{"formula": "Rb₃Au₃As₂", "sg": "R3̄m", "xc": "a thermal average over PBEsol's bands (fitted to HSE06's, with spin-orbit coupling)", "holes' conductivity mass on HSE06's bands [mₑ]": 0.811}